According to DFT-r2SCAN, Ge$_{3}$La$_{3}$Pt$_{8}$ (C2/m) has a shear modulus of elasticity of 38.1 GPa, a Young's modulus (Y) of 104 GPa, a Poisson's coefficient ν of 0.37, a crystallographic density D$_{x}$ of 13.3 g/cm^3, a bulk modulus B of 130 GPa and an A$_{U}$ of 0.53.

According to DFT-r2SCAN, Ag$_{2}$BeGeO$_{4}$ (I-4) has a maximum thickness-shear electromechanical coupling coefficient k² of 3.5 %, a maximum effective transverse piezoelectric coefficient e$_{31}$,f of 0.50 C m⁻² and a largest energy harvesting figure of merit e$_{31}$,f²/ε of 2.7 GPa.